Computed values

With r2SCAN, we obtain for a neutral vacant In site (Va_In) in bixbyite diindium trioxide (space group No. 206) (Wyckoff 24d, x = 0.28, y = 0, z = 0.25, indium-rich growth) a formation energy of the unrelaxed defect of 10.41 eV and a change in net magnetisation of 1 μB. Calculations on a neutral vacant Co site (Va_Co) in Co2Ta9S6 (space group No. 189) (Co-rich) with r2SCAN yield a formation energy of the unrelaxed defect of 2.00 eV and a change in net magnetisation of 1 μB. With r2SCAN, we obtain for a neutral vacant Gd site (Va_Gd) in Gd2SiO5 (gadolinium orthosilicate) (space group No. 15) (8f position, fractional coordinates 0.04, 0.25, 0.46, gadolinium-rich environment) a formation energy of the unrelaxed defect of 16.03 eV and a change in net magnetisation of 6 μB. With r2SCAN, we obtain for a neutral vacant Cu site (Va_Cu) in ScCuGe (space group No. 189) (Cu-rich) a formation energy of the unrelaxed defect of 1.27 eV and a change in net magnetisation of 0.0 μB. Calculations on a neutral vacant As site (Va_As) in ThCr2Si2-type SrRh2As2 (As-rich) with r2SCAN yield a formation energy of the unrelaxed defect of 2.12 eV and a change in net magnetisation of 0.0 μB. Calculations on a neutral vacant Al site (Va_Al) in Fe2Al9 (space group No. 14) (2a site (0, 0, 0), Al-rich conditions) with r2SCAN yield a formation energy of the unrelaxed defect of 1.93 eV and a change in net magnetisation of 1.5 μB. Calculations on a neutral Si vacancy in YFe2Si2 (space group I4/mmm) (Si-rich) with r2SCAN yield a formation energy of the unrelaxed defect of 3.16 eV and a change in net magnetisation of 0.9 μB. Calculations on a neutral vacant Pd site (Va_Pd) in Ti6PdAl3 (space group No. 11) (Pd-rich) with r2SCAN yield a formation energy of the unrelaxed defect of 3.06 eV and a change in net magnetisation of 1.3 μB. With r2SCAN, we obtain for a neutral Ge vacancy in YPd2Ge2 (space group I4/mmm) (Ge-rich) a formation energy of the unrelaxed defect of 2.13 eV and a change in net magnetisation of 0.0 μB. Calculations on a neutral vacant Sc site (Va_Sc) in Sc4O (space group No. 64) (lattice site 8e, (x, y, z) = (0.25, 0.07, 0.25), at the Sc-rich chemical potential) with r2SCAN yield a formation energy of the unrelaxed defect of 2.30 eV and a change in net magnetisation of 1.8 μB. With r²SCAN+rVV10, we obtain for a neutral vacant Mg site (Va_Mg) in wurtzite magnesium telluride (Mg-rich) a formation energy of the unrelaxed defect of 4.54 eV and a change in net magnetisation of 2 μB. Calculations on a neutral vacant Hf site (Va_Hf) in Hf5Si4 (space group No. 92) (4a site (0.17, 0.17, 0), Hf-rich conditions) with r2SCAN yield a formation energy of the unrelaxed defect of 3.29 eV. Calculations on a neutral vacant O site (Va_O) in LiNbO3-type zinc metagermanate (O-rich) with r2SCAN yield a formation energy of the unrelaxed defect of 5.08 eV and a change in net magnetisation of 0.0 μB. With r2SCAN, we obtain for a neutral vacant P site (Va_P) in La6Mg23P (space group No. 225) (P-rich) a formation energy of the unrelaxed defect of 4.28 eV. With r2SCAN, we obtain for a neutral vacant O site (Va_O) in Bi10Mo3O24 (space group No. 5) (4c site (0.18, 0.57, 0.64), under O-rich conditions) a formation energy of the unrelaxed defect of 3.84 eV and a change in net magnetisation of 0.0 μB. With r2SCAN, we obtain for a neutral vacant Sb site (Va_Sb) in U3Ir3Sb4 (space group No. 220) (Sb-rich) (remark: Another defect let the crystal relax to a form that is 4 meV per atom lower, so the crystal may be unstable, though in a metal so small a gain may come from the sampling of k-points) a formation energy of the unrelaxed defect of 2.89 eV.